First-principles data

According to DFT (r2SCAN), RbInH3 (Pm-3m) has a crystal density of 4.27 g/cm3, a cohesive energy (E_coh) of 2.07 eV atom⁻¹ and a D(E_F) of 0.125 per eV per atom.
At the r²SCAN+rVV10 level, strontium chromium oxide (SrCrO2) (P4/mmm) shows a crystal density of 5.33 g/cm3 and a cohesive energy (E_coh) of 5.43 eV atom⁻¹.
At the DFT (r2SCAN) level, technetium gallium silicide (TcGaSi) (P4/nmm) shows a crystal density of 8.03 g/cm3 and a cohesive energy (E_coh) of 5.09 eV atom⁻¹.
According to DFT (PBE), BaBeSiO4 (P63) has a crystal density of 4.25 g/cm3, a signed distance to the hull of all other phases (positive above) of -8 meV/atom and a cohesive energy (E_coh) of 6.17 eV atom⁻¹.
At the DFT (r2SCAN) level, Cs2Ca(TeO3)2 (R-3m) shows a crystal density of 4.75 g/cm3, a signed distance to the hull of all other phases (positive above) of 7 meV/atom and a cohesive energy (E_coh) of 4.12 eV atom⁻¹.
According to DFT (r2SCAN), intermetallic TaMnCo2 (Fm-3m) has a crystal density of 11.16 g/cm3, a cohesive energy (E_coh) of 5.45 eV atom⁻¹ and a D(E_F) of 0.49 per eV per atom.
According to DFT (r2SCAN), Na2Cu2Si4O11 (P-1) has a crystal density of 2.92 g/cm3, a signed distance to the hull of all other phases (positive above) of 24 meV/atom and a cohesive energy (E_coh) of 5.54 eV atom⁻¹.
At the DFT (PBE) level, intermetallic Y4In3Sn (Im-3m) shows a crystal density of 6.32 g/cm3, a signed distance to the hull of all other phases (positive above) of 69 meV/atom, a cohesive energy (E_coh) of 3.88 eV atom⁻¹ and a D(E_F) of 0.59 per eV per atom.
At the r²SCAN+rVV10 level, BaFeSi2O6 (I4/mmm) shows a crystal density of 4.11 g/cm3, a signed distance to the hull of all other phases (positive above) of 36 meV/atom and a cohesive energy (E_coh) of 6.22 eV atom⁻¹.
According to r²SCAN+U, cesium silver manganese fluoride (CsAgMnF6) (F-43m) has a crystal density of 4.36 g/cm3.
At the DFT (r2SCAN) level, K2CoSiO4 (I-4) shows a crystal density of 3.33 g/cm3, a signed distance to the hull of all other phases (positive above) of 6 meV/atom and a cohesive energy (E_coh) of 5.00 eV atom⁻¹.
According to DFT (r2SCAN), cesium tantalum fluoride (CsTaF6) (R3) (spin-unpolarized) has a crystal density of 4.56 g/cm3 and a cohesive energy (E_coh) of 5.26 eV atom⁻¹.
According to DFT (PBE), intermetallic ErAuSn (P63mc) has a crystal density of 11.36 g/cm3, a signed distance to the hull of all other phases (positive above) of 51 meV/atom and a D(E_F) of 0.14 per eV per atom.
At the DFT (r2SCAN) level, titanium niobium carbide (TiNbC) (P3m1) shows a crystal density of 6.22 g/cm3, a cohesive energy (E_coh) of 6.87 eV atom⁻¹ and a D(E_F) of 0.55 per eV per atom.
According to DFT (r2SCAN), intermetallic LaNiIr3Be4 (P4/mmm) has a crystal density of 11.31 g/cm3, a cohesive energy (E_coh) of 5.58 eV atom⁻¹ and a D(E_F) of 0.24 per eV per atom.
At the r²SCAN+rVV10 level, CaP2Br2 (P21) shows a crystal density of 3.15 g/cm3, a signed distance to the hull of all other phases (positive above) of 33 meV/atom and a cohesive energy (E_coh) of 3.80 eV atom⁻¹.
According to r²SCAN+D4, GeBrF (P21/c) has a crystal density of 3.98 g/cm3.
According to r²SCAN+U, KCrOF4 (I4) has a crystal density of 2.21 g/cm3 and a signed distance to the hull of all other phases (positive above) of 113 meV/atom.
At the r²SCAN+rVV10 level, calcium chromium nitride (Ca2CrN3) (P-1) shows a crystal density of 3.59 g/cm3, a signed distance to the hull of all other phases (positive above) of -15 meV/atom and a cohesive energy (E_coh) of 4.97 eV atom⁻¹.
According to DFT (r2SCAN), rubidium tin oxide (Rb2Sn4O7) (P-3) has a crystal density of 4.48 g/cm3.
According to r²SCAN+rVV10, zirconium bromide (ZrBr2) (R3m) has a crystal density of 5.59 g/cm3 and a cohesive energy (E_coh) of 4.50 eV atom⁻¹. When ZrBr2 (phase not stated) is measured, the density is 5 g/cm³.
According to DFT (r2SCAN), lithium lead tin sulfide (Li2PbSnS4) (I-42m) has a crystal density of 4.35 g/cm3, a signed distance to the hull of all other phases (positive above) of 12 meV/atom and a cohesive energy (E_coh) of 3.57 eV atom⁻¹.
At the DFT (r2SCAN) level, cerium antimonide (Ce2Sb) (I4/mmm) shows a crystal density of 7.19 g/cm3.
According to DFT (PBE), Cs4TlIBr4 (P-1) has a crystal density of 3.95 g/cm3, a signed distance to the hull of all other phases (positive above) of 19 meV/atom and a cohesive energy (E_coh) of 2.73 eV atom⁻¹.
According to r²SCAN+rVV10, Tl4Ba3Se5 (R-3m) has a crystal density of 6.45 g/cm3, a signed distance to the hull of all other phases (positive above) of 21 meV/atom and a cohesive energy (E_coh) of 3.86 eV atom⁻¹.
According to r²SCAN+rVV10, As2O3 (Fdd2) has a crystal density of 4.11 g/cm3, a signed distance to the hull of all other phases (positive above) of 35 meV/atom and a cohesive energy (E_coh) of 4.20 eV atom⁻¹. Experiment gives As2O3 (arsenolite, Fd-3m) a density of 3.86 g/cm³ (298 K). Experiment gives As2O3 (arsenolite, Fd-3m) a cohesive energy of 4.1007 eV per atom (0 K).
According to r²SCAN+rVV10, lithium platinum oxide (Li2PtO3) (C2/m) has a crystal density of 7.77 g/cm3, a signed distance to the hull of all other phases (positive above) of -82 meV/atom and a cohesive energy (E_coh) of 4.51 eV atom⁻¹.
At the r²SCAN+rVV10 level, monoclinic wolframite ScNbO4 shows a crystal density of 4.84 g/cm3, a signed distance to the hull of all other phases (positive above) of -54 meV/atom and a cohesive energy (E_coh) of 7.14 eV atom⁻¹.
According to DFT (r2SCAN), lithium nickel oxide (LiNiO2) (P2/c) has a crystal density of 4.87 g/cm3, a signed distance to the hull of all other phases (positive above) of 3 meV/atom and a cohesive energy (E_coh) of 4.53 eV atom⁻¹. Experimentally, LiNiO2 (R-3m) has a density of 4.78 g/cm³.
At the DFT (r2SCAN) level, NaSbSe2 (Pm) shows a crystal density of 4.60 g/cm3, a signed distance to the hull of all other phases (positive above) of 19 meV/atom and a cohesive energy (E_coh) of 2.91 eV atom⁻¹. In experiments on NaSbSe2 (β, NaCl type, high-temperature modification, Fm-3m), the density is 4.73 g/cm³ (X-ray density).
At the r²SCAN+D4 level, Si3(NH3)NH4Br7 (P1) shows a crystal density of 2.61 g/cm3.
According to r²SCAN+U+rVV10, Cs3Fe2Cl7F2 (C2) has a crystal density of 3.52 g/cm3.